Sc4RuPt3 intermetallic [I4/mmm, tetragonal]; r2SCAN meta-GGA; states at the Fermi level per eV per atom of its element (Sc 3d) 0.35; states at the Fermi level per eV per atom of its element (Ru 4d) 0.32; states at the Fermi level per eV per atom of its element (Pt 5d) 0.21
WNiRhPt intermetallic [I-4m2, tetragonal]; r2SCAN meta-GGA; states at the Fermi level per eV per atom of its element (W 5d) 0.65; states at the Fermi level per eV per atom of its element (Ni 3d) 0.64; states at the Fermi level per eV per atom of its element (Rh 4d) 0.43; states at the Fermi level per eV per atom of its element (Pt 5d) 0.26
La2Co3CuAs4 [P-4m2]; r2SCAN meta-GGA; states at the Fermi level per eV per atom of its element (La 5d) 0.24; states at the Fermi level per eV per atom of its element (La 4f) 0.077; states at the Fermi level per eV per atom of its element (Co 3d) 0.52; states at the Fermi level per eV per atom of its element (Cu 3d) 0.062; states at the Fermi level per eV per atom of its element (As 4s) 0.020; states at the Fermi level per eV per atom of its element (As 4p) 0.18
Zr4Ta2Ge3C3 [C2/c, monoclinic]; r2SCAN meta-GGA; states at the Fermi level per eV per atom of its element (Zr 4d) 0.53; states at the Fermi level per eV per atom of its element (Ta 5d) 0.59; states at the Fermi level per eV per atom of its element (Ge 4s) 0.030; states at the Fermi level per eV per atom of its element (Ge 4p) 0.29; states at the Fermi level per eV per atom of its element (C 2p) 0.074